## cubic ZrV4W in F-43m, at 6 GPa
r²SCAN+rVV10 results
mean density of states in a window of roughly ±0.2 eV centred on EF: 1.359 states/eV per atom

## rock-salt CaO in Fm-3m, +3% uniaxial strain along [110]
r2SCAN meta-GGA results
crystal density: 3.293 g/cm^3
mean distance to the closest neighbouring atom: 2.390 Å
minimum first-shell coordination distance d_min of Ca: 2.390 Å
largest Ca–ligand distance in the first coordination shell: 2.433 Å
average transverse strain: -0.639 %
experiment: unstrained CaO (Fm-3m): density = 3.32 g/cm³ (theoretical density)

## aluminum phosphide (110) on top of barium stannate (100)
r²SCAN+rVV10 with HSE06 band edges results
VBM of AlP relative to BaSnO3: 2.15 eV
CBM of AlP relative to BaSnO3: 1.83 eV

## orthorhombic Mg2OS in Pmmn, T/K = 300
r2SCAN meta-GGA results
phonon frequency at 50% of cumulative κ_lat (grain size 100 nm): 168 cm-1
phonon frequency at 90% of cumulative κ_lat (grain size 100 nm): 406 cm-1

## Cu2HgSiSe4(010) on top of SrMg2As2(10-11)
r²SCAN+rVV10 with HSE06 band edges results
VBM of Cu2HgSiSe4 relative to SrMg2As2: -0.705 eV
CBM of Cu2HgSiSe4 relative to SrMg2As2: -1.52 eV

## triclinic PbAl(OH)2F3 in P-1
HSE06 hybrid DFT results
calculated bandgap in the monolayer limit: 6.00 eV

## trigonal Li3YBi2 in P-3m1
HSE06 + spin-orbit coupling results
intrinsic electrical conductivity in the a direction divided by the relaxation time at room temperature: 23 ×10¹⁸ per Ω m s
intrinsic electrical conductivity in the a direction divided by the relaxation time at 600 K: 27 ×10¹⁸ per Ω m s
intrinsic electrical conductivity in the a direction divided by the relaxation time at 900 K: 32 ×10¹⁸ per Ω m s
conductivity-to-relaxation-time ratio (undoped, c direction, 300 K): 29 ×10¹⁸ per Ω m s
conductivity-to-relaxation-time ratio (undoped, c direction, 600 K): 30 ×10¹⁸ per Ω m s
conductivity-to-relaxation-time ratio (undoped, c direction, 900 K): 32 ×10¹⁸ per Ω m s

## monoclinic Ba2Ti4O9F2 in C2/m
r2SCAN meta-GGA results
mean Ba Bader volume: 21.9 Å³
mean Ti Bader volume: 7.0 Å³
mean O Bader volume: 13.3 Å³
mean F Bader volume: 12.8 Å³